Simulation summary

r²SCAN+rVV10 predicts that BaCuCrTe3 (space group Cmcm) has a DOS at EF with SOC of 0.17 per eV per atom.

optB88-vdW gives Cu2HfS3 (space group P21/m) (remark: doubtful: it includes the strain energy of another functional's geometry) a ΔHf of -1.07 eV/atom.

r2SCAN meta-GGA predicts that Ag2GeS3 (space group Cc) (biaxially strained by +0.5% in the (010) plane) (remark: without LO-TO splitting) has a highest optical phonon frequency at Γ of 413 cm-1.

HSE06 hybrid DFT gives Tl6MnBr8 (space group Fm-3m) a maximum absolute local magnetic moment on Mn (atomic-sphere integration) of 4.59 μB.